tetragonal LiAlGeS4 (I-4); DFT-r2SCAN; principal component of the electric field gradient at the lithium site 0.103 ×10²¹ V/m²; asymmetry parameter η of the Li EFG tensor 0.00; Li quadrupolar coupling constant C_Q (absolute value) 0.100 MHz; max. NQR freq. (Li) 0.050 MHz; principal component of the electric field gradient at the aluminum site 0.54 ×10²¹ V/m²; asymmetry parameter η of the Al EFG tensor 0.00
orthorhombic Ca2CrO4Cl (Pbcm); r2SCAN+U; principal component of the electric field gradient at the chromium site -4.65 ×10²¹ V/m²; asymmetry parameter η of the Cr EFG tensor 0.54; Cr quadrupolar coupling constant C_Q (absolute value) 16.9 MHz; max. NQR freq. (Cr) 8.84 MHz; principal component of the electric field gradient at the chlorine site -4.02 ×10²¹ V/m²; asymmetry parameter η of the Cl EFG tensor 0.39
orthorhombic Y2NiAlSi (Imm2); DFT-r2SCAN; principal component of the electric field gradient at the yttrium site 2.08 ×10²¹ V/m²; asymmetry parameter η of the Y EFG tensor 0.63; principal component of the electric field gradient at the nickel site 2.37 ×10²¹ V/m²; asymmetry parameter η of the Ni EFG tensor 0.43; Ni quadrupolar coupling constant C_Q (absolute value) 9.26 MHz; max. NQR freq. (Ni) 4.78 MHz
monoclinic InP3O9 (Cc); DFT-r2SCAN; principal component of the electric field gradient at the indium site 2.68 ×10²¹ V/m²; asymmetry parameter η of the In EFG tensor 0.13; In quadrupolar coupling constant C_Q (absolute value) 50.1 MHz; max. NQR freq. (In) 8.34 MHz
ScRh2Cu (P4/mmm); DFT-r2SCAN; principal component of the electric field gradient at the scandium site -0.36 ×10²¹ V/m²; asymmetry parameter η of the Sc EFG tensor 0.00; Sc quadrupolar coupling constant C_Q (absolute value) 1.89 MHz; max. NQR freq. (Sc) 0.406 MHz; principal component of the electric field gradient at the rhodium site -6.53 ×10²¹ V/m²; asymmetry parameter η of the Rh EFG tensor 0.20
hexagonal Ti2SiN (P6_3/mmc); DFT-r2SCAN; principal component of the electric field gradient at the titanium site 0.39 ×10²¹ V/m²; asymmetry parameter η of the Ti EFG tensor 0.00; Ti quadrupolar coupling constant C_Q (absolute value) 2.36 MHz; max. NQR freq. (Ti) 0.505 MHz; principal component of the electric field gradient at the silicon site -7.87 ×10²¹ V/m²; asymmetry parameter η of the Si EFG tensor 0.00
Ba3ZrTi2O9 (P-3m1); DFT-r2SCAN; principal component of the electric field gradient at the zirconium site -0.81 ×10²¹ V/m²; asymmetry parameter η of the Zr EFG tensor 0.00; Zr quadrupolar coupling constant C_Q (absolute value) 3.46 MHz; max. NQR freq. (Zr) 1.04 MHz; principal component of the electric field gradient at the titanium site 0.101 ×10²¹ V/m²; asymmetry parameter η of the Ti EFG tensor 0.00
orthorhombic Cu3MnSe2S2 (Cmm2); DFT-r2SCAN; principal component of the electric field gradient at the manganese site -0.55 ×10²¹ V/m²; asymmetry parameter η of the Mn EFG tensor 0.87; Mn quadrupolar coupling constant C_Q (absolute value) 4.42 MHz; max. NQR freq. (Mn) 1.19 MHz; principal component of the electric field gradient at the selenium site 9.18 ×10²¹ V/m²; asymmetry parameter η of the Se EFG tensor 0.06